Calculations on orthorhombic LiH2PO3 in No. 33 with r²SCAN yield a unit cell volume (Z = 4) of 287.0 Å³ and a volume per atom of 10.25 Å³.
With GGA-PBEsol, we obtain for Ba2LaTaO6 in C2/m a conventional cell volume (Z = 2) of 319.4 Å³.
Calculations on tetragonal HfSc5Ru4Ni2 in No. 139 with MACE-MPA-0 (machine-learned potential) yield a unit cell volume (24 atoms) of 395.1 Å³ and a volume per atom of 16.46 Å³.
With r²SCAN+rVV10, we obtain for trigonal Ba9In3O2 in No. 164 a cell volume of 509.0 Å³, a number of atoms in the cell of 14 and a volume per atom of 36.36 Å³.
Calculations on Li2InAlSe3S in P1 with GGA-PBEsol yield a volume of the unit cell (8 atoms) of 187.3 Å³.
With r²SCAN+D3(BJ), we obtain for monoclinic HfZrSnS6 in No. 8 a volume of the unit cell (18 atoms) of 411.7 Å³ and a volume per atom of 22.87 Å³.
Calculations on monoclinic ZrTaPd10 in No. 12 with HSE yield a unit cell volume (Z = 2) of 369.5 Å³ and a volume per atom of 15.40 Å³.
Calculations on Bi4Ti3O12 in I-43d with r²SCAN yield a volume of the unit cell of 1257 Å³ and a number of formula units Z of 4.
Calculations on orthorhombic Mg4ZnGa2 in No. 63 with r²SCAN yield a unit cell volume of 548.0 Å³ and a number of formula units Z of 4.
With r²SCAN, we obtain for rhombohedral Pd3Tl2Se2 in No. 166 a cell volume V (hexagonal axes, 21 atoms) of 446.7 Å³.
Calculations on orthorhombic Sn2GeSiO8 in No. 35 with rigid-ion Morse (force field) yield a cell volume of 248.4 Å³, a number of formula units Z of 2 and a volume per atom of 10.35 Å³.
Calculations on hexagonal LiSr2AgP2 in No. 187 with LC-ωPBE yield a unit cell volume of 133.8 Å³ and a number of atoms in the cell of 6.
With PET-MAD-S 1.6 (machine-learned potential), we obtain for CaBe2As2 in P-3m1 a cell volume (5 atoms) of 88.38 Å³.
Calculations on cubic NbAlCo4 in No. 216 with r²SCAN+rVV10 yield a volume of the unit cell (Z = 4) of 282.9 Å³.
Calculations on tetragonal NaAgCl2 in No. 115 with GGA-PBEsol yield a cell volume V of 108.3 Å³, a number of formula units Z of 1 and a volume per atom of 27.09 Å³.
Calculations on orthorhombic AgHgAsO4 in No. 63 with r²SCAN yield a unit cell volume of 395.6 Å³, a number of atoms in the cell of 28 and a volume per atom of 14.13 Å³.